Simulation summary

According to r²SCAN+U, CsCeCrO<sub>4</sub> (space group Imma, no. 74) has an effective density of valence states at 300 K of 1.6e+20 per cm³, a distance to the next valence band of its spin of 0.03 eV and a distance to the valence top of the other spin of 1.01 eV.